Computed values

At the r²SCAN level, rock-salt BaO [Fm-3m] shows an exothermicity of the reaction with ice of 1.04 eV per molecule and a mass of H₂O taken up from ice in the first step relative to the material's initial mass of 11.7 %.